We ran GGA-PBEsol on InBPSb (space group R3m) (-1.5% biaxial strain in the (0001) plane) and found that its volume per atom is 21.0 Å³ per atom.

When Ti3Rh4Sn4 (space group R-3m) is calculated with r²SCAN, the density is 8.27 g/cm³, the cohesive energy is 5.12 eV atom⁻¹ and the DOS at the Fermi level is 0.40 per eV per atom.

When Sr2CoH5 (space group I4mm) is calculated with HSE, the calculated minimum vertical gap between the valence and conduction bands is 1.25 eV.

When the rock-salt GaN(001) surface (space group Fm-3m) (6.3 Å film) is calculated with r²SCAN, the surface electron affinity (EA) is 4.64 eV. In experiments on GaN (P63mc), the surface electron affinity is 4.06 eV (approximate).